Computed values

| formula | space group | method | result |
|---|---|---|---|
| WCu6Ni | P4/mmm | PBEsol+DMFT | γ_el 16.960 mJ/(mol K²) |
| La6Cu6O17 | P312 | r2SCAN | phonon contribution to the entropy (T = 50 K) 52 J/(mol K); phonon contribution to the entropy (T = 100 K) 180 J/(mol K); phonon contribution to the entropy (T = 200 K) 444 J/(mol K); phonon contribution to the entropy (T = 298 K) 661 J/(mol K); phonon contribution to the entropy (T = 600 K) 1114 J/(mol K); phonon contribution to the entropy (T = 1000 K) 1470 J/(mol K) |